Calculated properties

When Cmcm V2B3(010) on Ibam Ba2ZnAs2(010) is calculated with r2SCAN+rVV10, the minimum interfacial distance is 2.39 angstrom and the interfacial dipole shift is 2.22 eV.
When the junction between In₀.₁₂₅Al₀.₈₇₅As₀.₉₃₇₅P₀.₀₆₂₅ and In₀.₁₈₇₅Al₀.₈₁₂₅As₀.₀₆₂₅P₀.₉₃₇₅ on GaAs(001) is calculated with HSE06 + spin-orbit coupling, the ΔEc (In₀.₁₈₇₅Al₀.₈₁₂₅As₀.₀₆₂₅P₀.₉₃₇₅ relative to In₀.₁₂₅Al₀.₈₇₅As₀.₉₃₇₅P₀.₀₆₂₅) is -0.272 eV, the ΔEv (In₀.₁₂₅Al₀.₈₇₅As₀.₉₃₇₅P₀.₀₆₂₅ relative to In₀.₁₈₇₅Al₀.₈₁₂₅As₀.₀₆₂₅P₀.₉₃₇₅) is 0.375 eV, the theoretical energy gap of In₀.₁₂₅Al₀.₈₇₅As₀.₉₃₇₅P₀.₀₆₂₅ is 1.881 eV and the theoretical energy gap of In₀.₁₈₇₅Al₀.₈₁₂₅As₀.₀₆₂₅P₀.₉₃₇₅ is 1.984 eV.
We ran r2SCAN meta-GGA on AcH3F6 (R3m) and found that its 2p-projected electron count per F site in the occupied bands is 5.6 and its mean energy of the filled fluorine 2p states measured from the valence band edge is -1.28 eV.
We ran r2SCAN meta-GGA on GdCu5 (P6/mmm) and found that its maximum ρλ over the transport axes is 12.7 ×10⁻¹⁶ Ω m² and its transport spin polarization is 12 %.
When LaNiAl₂ (Cmcm) is calculated with r2SCAN meta-GGA, the hyperbolic spectral bandwidth Δ(ħω) is 0.00 eV and the interband ε2 averaged over 800–2500 nm is 31.
When Al-Sc-O-N glass (cation ratio Al:Sc = 83:17, N/(N+O) = 0.18) is calculated with r2SCAN with HSE06's shift (remark: a learned potential made the glass), the theoretical optical band gap Eg from the Tauc plot is 5.004 eV and the n(633 nm) is 1.829.
When Cs₃Mo₂I₉ (P6₃/mmc) is calculated with r2SCAN+U+rVV10, the electron eff. mass (ab plane) is 1.3 m_e and the electron mass parallel to the c-axis is 20 m_e.
We ran r2SCAN meta-GGA on BaAlSi (P6₃/mmc) and found that its ratio of absorption cross-section to particle volume for a small sphere suspended in water at wavelengths of 400 to 700 nm is 11 μm²/μm³ and its ratio of absorption cross-section to particle volume for a small sphere suspended in water at wavelengths of 700 to 1350 nm is 8.2 μm²/μm³.
We ran r2SCAN meta-GGA on KAu₄Sn₂ (I4̄c2) and found that its formation energy is -0.23 eV per atom.
When K₃CaMn₂Cl₉ (P3̄m1) is calculated with r2SCAN+U+rVV10, the 3p-projected electron count per K site in the occupied bands is 6.0, the mean energy of the filled potassium 3p states measured from the valence band edge is -12.32 eV, the 3d-projected electron count per Mn site in the occupied bands is 5.2, the mean energy of the filled manganese 3d states measured from the valence band edge is -2.40 eV, the 3p-projected electron count per Cl site in the occupied bands is 5.7 and the mean energy of the filled chlorine 3p states measured from the valence band edge is -1.89 eV.
When Sr₂IrGa₆ (P3̄m1) is calculated with r2SCAN meta-GGA, the Im ε_inter at ħω = 3 eV is 13 and the Im ε_inter at ħω = 5 eV is 7.2.
We ran r2SCAN+rVV10 on Rb2BrF (P4/nmm) and found that its Vzz(Br) is -1.16 ×10²¹ V/m², its (Vxx − Vyy)/Vzz at the Br site is 0.00, its magnitude of CQ(Br) is 8.67 MHz, its highest nuclear quadrupole resonance frequency of bromine is 4.33 MHz, its Vzz(F) is -0.20 ×10²¹ V/m² and its (Vxx − Vyy)/Vzz at the F site is 0.00.
We ran r2SCAN meta-GGA on Ta₄CoAs (P4/mcc) and found that its 450 nm reflectance is 55 %, its 550 nm reflectance is 55 %, its 633 nm reflectance is 56 % and its 650 nm reflectance is 57 %.
When Ag₂Au₈In₃ (C2/m) is calculated with r2SCAN meta-GGA, the average Bader charge of Ag is 0.18 e, the average Bader charge of Au is -0.36 e and the average Bader charge of In is 0.84 e.
We ran r2SCAN meta-GGA on the (100) surface of YGaF6 (Fm-3m) (ending in F over YGaF4, from the bulk band edges) and found that its surface ionisation energy is 10.68 eV.
We ran PBE0 on Y₂ScGaN₄ (Cmmm) and found that its theoretical VBM–CBM gap is 2.36 eV.